Simulation summary

[WC] As4HgMgPb2 (I-4) (remark: without LO-TO splitting): highest zone-center phonon frequency = 293 cm-1
[r2SCAN+U] CrVO4-type TiPO4 (Cmcm): percent change of axes for 1 percent of volume (a) = 0.01, percent change of axes for 1 percent of volume (b) = 0.40, percent change of axes for 1 percent of volume (c) = 0.59
[r²SCAN] CuFSe (Pmn21): reflectance (450 nm) = 54 %, reflectance (550 nm) = 45 %, reflectance (633 nm) = 50 %, reflectance (650 nm) = 50 %
[r2SCAN+U] Ba8Cr7F40In (P1) (remark: the magnetic order is undecided): largest atomic moment = 2.38 μB, magnetisation = 0.04 T, lead of parallel spins over the best other order = -1 meV per magnetic atom
[r2SCAN+rVV10] AsSn4Te7 (P-3m1): interband ε2 (0.5 eV) = 64, interband ε2 (0.75 eV) = 25, interband ε2 (1 eV) = 14, interband ε2 (1.25 eV) = 14, interband ε2 (1.5 eV) = 23, interband ε2 (2 eV) = 34
[r²SCAN] MgO6PbPu (P-31c): field gradient Vzz (Pb) = -1.18 ×10²¹ V/m², field gradient's asymmetry (Pb) = 0.00, field gradient Vzz (Mg) = 0.36 ×10²¹ V/m², field gradient's asymmetry (Mg) = 0.00, quadrupole coupling size (Mg) = 1.73 MHz, highest NQR line (Mg) = 0.520 MHz
[r²SCAN] IrSiTa (Pnma): plasma frequency = 1.93 eV, rms Fermi velocity = 3.45 ×10⁵ m/s, resistivity times mean free path = 47.5 ×10⁻¹⁶ Ω m², lowest plasma frequency = 1.63 eV, highest plasma frequency = 2.24 eV, resistivity times mean free path along best axis = 35.4 ×10⁻¹⁶ Ω m²
[HSE06] HfB2O5 (C2/c): calculated least direct gap = 6.59 eV